Simulation summary

According to r²SCAN+D3(BJ), a sheet of GaS2 in P-1 (2 layers) has a calculated smallest direct gap of 1.579 eV. At the r²SCAN+U level, the (001) surface of Y₃MoO₇ in C222₁, no. 20 (terminated by Y₂O₃ over 2 O, from the bulk band edges) shows a surface ionization energy of 3.6 eV. At the r²SCAN level, Ca₂YSbO₆ in R3, no. 146 (remark: signs depend on the cell's orientation) shows an ions' part of the Pockels coefficient (r33) of 1.81 pm/V, an ions' part of the Pockels coefficient (r22) of -0.22 pm/V, an ions' part of the Pockels coefficient (r41) of 0.15 pm/V, an ions' part of the Pockels coefficient (r11) of 0.13 pm/V, an ions' part of the Pockels coefficient (r51) of -0.05 pm/V and an ions' part of the Pockels coefficient (r13) of 0.10 pm/V. According to r²SCAN, Na₅SnP₃ in P2₁/c, no. 14 has a field gradient Vzz (Sn) of -7.26 ×10²¹ V/m² and a field gradient's asymmetry (Sn) of 0.77. At the r²SCAN with spin–orbit coupling level, Ag2AuAsS4 in I-4 (remark: The undoped crystal's own electrons and holes change the coefficient by 10 μV/K or more up to 10¹⁸ per cm³ at 300 K, up to 10¹⁹ at 600 K and up to 10²⁰ at 900 K, and the second set's often at heavier doping and lower temperature too. Those values, of which some even have their sign reversed, hang on the gap, and on giving electrons and holes the same relaxation time. r2SCAN usually makes a gap too narrow. HSE06 gives these bands a gap of 0.83 eV) shows a undoped conductivity over relaxation time (300 K) of 0.033 ×10¹⁸ per Ω m s, a undoped conductivity over relaxation time (600 K) of 0.64 ×10¹⁸ per Ω m s and a undoped conductivity over relaxation time (900 K) of 2.0 ×10¹⁸ per Ω m s. At the r²SCAN+U+rVV10 shifted to the HSE06 gap level, TlCrCl₃ in Pnma, no. 62 shows a calculated onset above band gap of 0.20 eV, an onset of direct absorption at 10 per μm of 4.08 eV, a direct absorption at 589 nm of 0.00 per μm and an efficiency of an ideal solar cell 0.5 μm thick by direct absorption of 4.2 %. At the r²SCAN with HSE06 band edges level, interstitial O in Ge(SO₃)₂ in P2₁/c, no. 14 (in the growth that favours it most) (remark: further charges may be stable) shows a formation energy with Fermi level at valence band top (charge 0) of 0.11 eV, a formation energy with Fermi level at valence band top (charge -1) of 6.17 eV and a formation energy with Fermi level at valence band top (charge -2) of 10.52 eV. At the r²SCAN level, RhIrGaAl in P4mm, no. 99 shows an electrons per atom (filled shells, Ga 4p) of 2.1, a band centre from the Fermi level (filled shells, Ga 4p) of -5.42 eV, an electrons per atom (filled shells, Al 3p) of 2.1 and a band centre from the Fermi level (filled shells, Al 3p) of -5.33 eV.